We ran DFT (r2SCAN) on orthorhombic LiCN (space group Pnma) and found that its calculated bandgap is 6.12 eV.
We ran r²SCAN+U+rVV10 on monoclinic RbMnAuCl6 (space group C2) and found that its calculated bandgap is 1.17 eV.
When rhombohedral B13P2 (space group R-3m) is calculated with r²SCAN-L, the calculated bandgap is 0.00 eV.
We ran hybrid DFT (HSE06) on rhombohedral Mg3ScN3 (space group R-3) and found that its calculated bandgap is 3.21 eV.